Computed values

Na2SnF6 (Fddd); r²SCAN+rVV10; frequency of the lowest Γ-point optical mode 46 cm⁻¹; highest phonon frequency at Γ with the non-analytical term correction 611 cm⁻¹
zinc-blende GaP (F4̄3m), under biaxial strain of -2% in the (111) plane; HSE06; calculated direct band gap 3.015 eV; vs measured: unstrained GaP (zincblende, F-43m): smallest direct gap = 2.78 eV (300 K)